First-principles data

According to r2SCAN+SOC, Ba2SrFeS6 (space group I4/m) has a magnetic moment of 0.40 μB/atom.

At the r2SCAN+rVV10 level, the (30-1) surface of HgCdTe2 (space group Cm) (ending in HgCdTe2 over HgCdTe2) shows a mean surface energy of 0.31 J/m² and a mean tensile surface stress averaged over directions of 0.3 N/m.

At the r2SCAN+U level, BiCr3(BO3)4 (space group R32) (T/K = 300) shows a frequency below which heat is carried in 100 nm grains (50%) of 125 cm-1 and a frequency below which heat is carried in 100 nm grains (90%) of 286 cm-1.

At the r2SCAN + spin-orbit coupling level, CaAc2H8 (space group Immm) shows a valence spin splitting of 0.00 meV, a valence spin splitting coefficient α of 0.00 eV Å, a conduction spin splitting of 0.00 meV and a conduction spin splitting coefficient α of 0.00 eV Å.

At the r²SCAN level, Ba3Ag11 (space group Immm) shows a reflectance (450 nm) of 58 %, a reflectance (550 nm) of 60 %, a reflectance (633 nm) of 63 % and a reflectance (650 nm) of 65 %.

According to r²SCAN, SrCaAuSb (space group F-43m) has a powder d of 85.5 pm/V, a largest d with pump and harmonic polarised alike of 117 pm/V, a refractive index of 4.818 and a Miller ratio of 0.008 pm/V.

At the r2SCAN+rVV10 level, Cu2IBr3 (space group Pm) shows a calculated band gap of 0.20 eV.

At the r²SCAN level, scandium niobate (ScNbO4) (space group C2/m) shows a mean on site force constant (Sc) of 265 N/m, a mean on site force constant (Nb) of 550 N/m and a mean on site force constant (O) of 222 N/m.

According to HSE, BeAl2O4 (space group Pnma) has a formation energy of -3.09 eV/atom. As measured, it has a formation enthalpy of -2300.8 kJ/mol (chrysoberyl, 298.15 K).

At the HSE level, a (010) thin film of Ru2PtGa3 (~13 Å slab cut parallel to the {110} planes of the cubic parent structure) (remark: doubtful) shows a density of states within about 0.2 eV of the Fermi level of 0.239 states/eV per atom.

At the GGA-PBEsol level, Ge2SiC (space group P-4m2) (12 GPa) shows a density of states within about 0.2 eV of the Fermi level of 0.061 states/eV per atom.

According to r2SCAN+rVV10 with HSE06 band edges, rhombohedral GaF3 (10-11) covered by tetragonal ZrH2 (101), fit 2 (remark: this method failed a lab check: a barrier's change between two metals on one substrate) has an electron barrier of 1.14 eV and a hole barrier of 6.62 eV.

At the r²SCAN level, MgTaPd6 (space group P4/mmm) shows a volume of 15.2 Å³/atom.

According to r²SCAN, CuGa3P2Se2 (space group P-4m2) has an electron effective mass of 0.14 m_e.

According to HSE, Cu substituting for Ag in AuAg2 (space group I4/mmm) (1 in 18) has a density of states within about 0.4 eV of the Fermi level of 0.247 states/eV per atom.

At the r²SCAN level, K2BaOsO4 (space group I-4m2) shows an electron density of states mass of 0.83 m_e, an effective density of conduction states at 300 K of 1.9e+19 per cm³, a distance to the next conduction band of its spin of 3.29 eV, a distance to the conduction bottom of the other spin of 0.58 eV, a hole mass of 14 m_e and a hole density of states mass of 14 m_e.

According to r²SCAN, NaLi3Cu2Sn2 (space group R3m) has a shear modulus of 32 GPa and a Young's modulus of 79 GPa.

At the r²SCAN level, La3Pt7Au2 (space group R-3m) shows an interband ε2 (3 eV) of 14 and an interband ε2 (5 eV) of 8.4.

At the r²SCAN level, LaPt4Sn12 (space group Im-3) shows a plasma frequency of 3.29 eV, a rms Fermi velocity of 4.58 ×10⁵ m/s and a resistivity times mean free path of 23.0 ×10⁻¹⁶ Ω m².

According to r2SCAN+rVV10, VMoSe3Te (space group P3m1) has a lowest optical phonon at the zone centre (negative if imaginary) of 24.86 cm⁻¹.

According to r²SCAN, Sc3GeN (space group Cmcm) has a mean Bader basin volume (Sc) of 12.0 Å³, a mean Bader basin volume (Ge) of 31.2 Å³ and a mean Bader basin volume (N) of 15.0 Å³.

At the r²SCAN level, TiTaCu (space group P4/nmm) shows a magnetic moment of 0.00 μB/atom.

At the r²SCAN level, tantalum phosphide (TaP) (space group P-6m2) shows a shear modulus of 132 GPa and a Young's modulus of 329 GPa.

According to BEEF-vdW, an Al atom occupying a Zn lattice site in La2ZnN2 (space group I4/mmm) (1 out of 5) has a density of states within about 0.4 eV of the Fermi level of 0.308 states/eV per atom.